rhombohedral Cs2Na2HgSb2 (No. 166) by DFT-r2SCAN → unit cell volume (hexagonal axes) 947.6 Å³, number of formula units Z 3, volume per atom 45.13 Å³
orthorhombic CaVO3 (No. 62) by r²SCAN+U → unit cell volume 215.6 Å³, number of atoms in the cell 20, volume per atom 10.78 Å³
monoclinic CrPtPdNi (No. 10) by MACE-MPA-0 (machine-learned potential) (remark: not the ground state) → volume of the conventional unit cell (Z = 1) 56.41 Å³
orthorhombic Mg5ZrTa3 (No. 44) by PET-OMAD-S (machine-learned potential) → volume of the conventional unit cell 364.6 Å³, number of atoms in the cell 18
tetragonal Sr2MnCoO6 (No. 123) by DFT-PBE → cell volume V 112.9 Å³, number of formula units Z 1
orthorhombic NaAu2In3 (No. 63) by DFT-r2SCAN → cell volume 543.4 Å³, number of formula units Z 4
Li5Ga2Al2 (P-3m1) by DFT-PBEsol → conventional cell volume (Z = 1) 136.5 Å³
BaCu2Ga2 (C2/m) by DFT-r2SCAN → unit cell volume 223.8 Å³, number of atoms in the cell 10
orthorhombic SrCaZnBi2 (No. 36) by BEEF-vdW → unit cell volume 658.5 Å³, number of atoms in the cell 20
monoclinic OsFe2Rh11C6 (No. 8) by DFT-PBE → unit-cell volume 462.0 Å³, number of formula units Z 2, volume per atom 11.55 Å³
trigonal magnesium silicon nitride (MgSiN2) (No. 156) by MACE-MPA-0 (machine-learned potential) → cell volume V (Z = 1) 44.13 Å³
trigonal Zr2Sn2S5Se3 (No. 156) by HSE06+D3 → cell volume (12 atoms) 292.6 Å³, volume per atom 24.39 Å³
tetragonal In3P2As (No. 119) by PET-OMat-S (machine-learned potential) → cell volume 329.8 Å³, number of formula units Z 2
SnBi2Te4 (I-4m2) by DFT-PBE → cell volume (14 atoms) 502.6 Å³
cubic NbRuNiAl (No. 216) by SG4 → volume of the conventional unit cell (Z = 4) 221.7 Å³
cubic TiPdNi4 (No. 216) by DFT-PBEsol → cell volume 283.0 Å³, number of formula units Z 4